Bi(IO₃)₃ (space group R-3, No. 148)
functional: r²SCAN+rVV10
enthalpy of formation: -0.56 eV atom⁻¹

BaAl2O(BO3)2 (space group R32)
functional: hybrid DFT (HSE06)
net magnetization: 0.00 μB/atom

K5Ti3O6F5 (space group P21)
functional: r²SCAN+rVV10
e33,max: 3.26 C/m²
maximum longitudinal piezoelectric coefficient d33: 102.1 pC/N
g33,max: 186.8 mV m/N
largest shear piezoelectric strain constant: 251.5 pC/N
hydrostatic piezoelectric charge coefficient: 14.6 pC/N
maximum thickness-extensional electromechanical coupling k_t²: 39.7 %

Zr₂TaC₂N (space group P-3m1, No. 164)
functional: DFT-PBEsol
calculated energy band gap: 0.00 eV

PdBrCl (space group Pc, No. 7)
functional: r²SCAN+rVV10
layer exfoliation energy: 18.1 meV/Å^2

alpha-LiAlH₄
functional: r²SCAN+rVV10
calculated energy band gap: 5.04 eV

Si: silicon with 1 Al, 1 Si and 1 H added, in charge state +2, structure d1e68b
functional: PBEsol
energy relative to the initial configuration: -0.58 eV

TlPt₂S₃ (space group P-3m1, No. 164)
functional: hybrid DFT (HSE06)
V/N: 22.9 A^3/atom